[r²SCAN] Y2Zr3Ir2 (#12): cell volume V = 322.7 Å³, number of formula units Z = 2
[GGA-PBEsol] Cd3Zn3Te3SSe2 (#8): cell volume V (24 atoms) = 652.6 Å³, volume per atom = 27.19 Å³
[PBE+D3(BJ)] NbWS3Se (#25): unit cell volume (12 atoms) = 223.5 Å³, volume per atom = 18.62 Å³
[SevenNet-l3i5 (machine-learned potential)] Mg5S4Te (I-4): conventional cell volume = 498.9 Å³, number of atoms in the cell = 20, volume per atom = 24.94 Å³
[HSE] Y11W12SbO48 (Cm): unit cell volume (144 atoms) = 1871 Å³
[rigid-ion Morse (force field)] TiSnO4 (#30): unit cell volume (12 atoms) = 133.6 Å³
[r²SCAN] Na2CdH4 (P21/m): unit cell volume = 208.3 Å³, number of formula units Z = 2
[PET-OMAD-S (machine-learned potential)] MgZnSSe (#160): unit cell volume (hexagonal axes) = 270.2 Å³, number of formula units Z = 3, volume per atom = 22.51 Å³